Formula, Space group, Theory, Remark, Result
Ge4SnSiN8, R3m, SevenNet-0 (machine-learned potential), -, "unit cell volume (hexagonal axes, 42 atoms) 441.4 Å³; volume per atom 10.51 Å³"
MoW3Ta2, "Cmm2, #35", optB88-vdW, -, unit cell volume 200.1 Å³; number of atoms in the cell 12
In6Mg5Ca, "Immm, #71", DFT (r2SCAN), -, unit cell volume 565.7 Å³; number of formula units Z 2
Ga4AgNi3La2, "P-4m2, #115", DFT (r2SCAN), -, unit cell volume 182.4 Å³; number of atoms in the cell 10; volume per atom 18.24 Å³
CoCa3N3, "P6_3/m, #176", DFT (r2SCAN), -, unit cell volume (14 atoms) 220.2 Å³; volume per atom 15.73 Å³
1T-hafnium diselenide, "P-3m1, #164", PBE+D3(BJ), -, unit cell volume (3 atoms) 72.85 Å³
GaAlZr6P, "P-6, #174", DFT (r2SCAN), -, unit cell volume 182.2 Å³; number of formula units Z 1
Mo2Zr2C3, "C2/m, #12", DFT-PBEsol, -, unit cell volume (14 atoms) 179.8 Å³; volume per atom 12.84 Å³
krypton, "P6_3/mmc, #194", HSE06+D3, doubtful: two programs disagree under rev-vdW-DF2, unit cell volume (2 atoms) 111.2 Å³
Y4BiP2Se, P2/m, DFT-PBEsol, -, unit cell volume 194.0 Å³; number of formula units Z 1
SnAl4GeSi2O14, "Cm, #8", MACE-MPA-0 (machine-learned potential), -, unit cell volume 490.7 Å³; number of formula units Z 2
ZnHgSTe, "R3m, #160", PET-OMat-S (machine-learned potential), -, unit cell volume (hexagonal axes) 338.1 Å³; number of atoms in the cell 12
AlBP2, "Pmn2_1, #31", DFT-PBEsol, -, unit cell volume 124.1 Å³; number of formula units Z 2
Cu2BaP4, "Fddd, #70", MACE-MPA-0 (machine-learned potential), -, unit cell volume 1190 Å³; number of formula units Z 8
Ti4CN3, Pm-3m, DFT-PBEsol, -, unit cell volume (8 atoms) 75.39 Å³
cubic antiperovskite ZnNi3N, -, DFT (r2SCAN), -, unit cell volume (Z = 1) 51.65 Å³